compound	symmetry	theory	remark	result
ScGa2YN4	Pmm2	PBEsol	-	refractive index at 193 nm 1.959; optical constant k at λ = 193 nm 1.967; orientationally averaged refractive index in the long-wavelength limit 2.624
La2Au3AlSn4	P-4m2	PBEsol	doubtful	refractive index at 193 nm 1.123